First-principles data

crystal & symmetry & system & method & remark & result \\
\hline
Y4N2S3 & Pnnm & S on N's site & HSE06 & further charges may be stable & donor level (1+/0) above Ev 2.07 eV; donor level (1+/0) below Ec 0.05 eV \\
tetragonal BaMo₄O₈(PO₄)₂ & #121 & molybdenum self-interstitial & HSE06 & - & transition level (1+/1-) above Ev 1.67 eV; transition level (1+/1-) below Ec 1.55 eV; double acceptor level (1-/2-) above Ev 2.92 eV; double acceptor level (1-/2-) below Ec 0.30 eV \\
monoclinic BaBi₂O₄ & #12 & barium self-interstitial & HSE06 & further charges may be stable & double donor level (2+/1+) above Ev 3.62 eV; double donor level (2+/1+) below Ec 0.10 eV; donor level (1+/0) above Ev 3.69 eV; donor level (1+/0) below Ec 0.03 eV \\
tetragonal Ag₂BeSnS₄ & #82 & substitutional aluminum on the beryllium site & DD-RSH-CAM & further charges may be stable & donor level (1+/0) above Ev 2.49 eV; donor level (1+/0) below Ec 0.03 eV \\
Cu2SiS3 & Cmc21 & Mn on Cu's site & r²SCAN with HSE06 band edges & further charges may be stable & donor level (1+/0) above Ev 1.75 eV; donor level (1+/0) below Ec 0.64 eV \\
cuspidine-type Pr₄Ga₂O₉ & - & substitutional zirconium on the praseodymium site, Wyckoff position 4e at (0.47, 0.59, 0.19) & DD-RSH-CAM & 4f levels left out & transition level (1+/1-) above Ev 5.72 eV; transition level (1+/1-) below Ec 0.94 eV \\
monoclinic Zn₂WO₄ & #15 & substitutional fluorine on the oxygen site, Wyckoff site 8f, x = 0.15, y = 0.29, z = 0.68 & HSE06 & further charges may be stable & donor level (1+/0) above Ev 0.69 eV; donor level (1+/0) below Ec 1.18 eV; acceptor level (0/1-) above Ev 1.12 eV; acceptor level (0/1-) below Ec 0.75 eV \\
melt-quenched amorphous Si₀.₄N₀.₄O₀.₂ & - & hydrogen interstitial, site-averaged & r2SCAN & the same calculation in HSE06 failed its lab check in oxides; a learned potential made the glass & donor level (1+/0) above Ev 2.55 eV; acceptor level (0/1-) above Ev 1.51 eV; transition level (1+/1-) above Ev 2.03 eV \\
orthorhombic potassium triniobate & #63 & oxygen self-interstitial & r²SCAN with HSE06 band edges & - & donor level (1+/0) above Ev 1.57 eV; donor level (1+/0) below Ec 2.56 eV; transition level (0/2-) above Ev 2.74 eV; transition level (0/2-) below Ec 1.38 eV \\
tetragonal BaMgAsF & #129 & fluorine-on-arsenic antisite & HSE06 & further charges may be stable & double donor level (2+/1+) above Ev 1.00 eV; double donor level (2+/1+) below Ec 1.20 eV; donor level (1+/0) above Ev 1.42 eV; donor level (1+/0) below Ec 0.78 eV \\
tetragonal AgCu₂SbS₄ & #121 & substitutional holmium on the silver site & r²SCAN with HSE06 band edges & further charges may be stable; 4f levels left out & transition level (2+/0) above Ev 0.55 eV; transition level (2+/0) below Ec 0.16 eV \\
tetragonal HfZr₃O₈ & #121 & hydrogen interstitial & r²SCAN with HSE06 band edges & - & transition level (1+/1-) above Ev 3.97 eV; transition level (1+/1-) below Ec 1.85 eV \\
hafnium zirconate & #65 & substitutional arsenic on the zirconium site & DD-RSH-CAM & - & transition level (1+/1-) above Ev 3.42 eV; transition level (1+/1-) below Ec 3.02 eV \\
orthorhombic silver sesquioxide & #43 & copper interstitial & HSE06 & - & double donor level (2+/1+) above Ev 0.76 eV; double donor level (2+/1+) below Ec 0.99 eV \\
rhombohedral InAlAs₂ & #160 & arsenic-site vacancy, 3a position with (x, y, z) = (0, 0, 0.62) & DD-RSH-CAM & - & donor level (1+/0) above Ev 0.74 eV; donor level (1+/0) below Ec 0.78 eV; acceptor level (0/1-) above Ev 0.93 eV; acceptor level (0/1-) below Ec 0.59 eV \\
orthorhombic BaCaGa₄O₈ & #44 & substitutional lithium on the calcium site & DD-RSH-CAM & - & transition level (1+/1-) above Ev 2.65 eV; transition level (1+/1-) below Ec 4.13 eV \\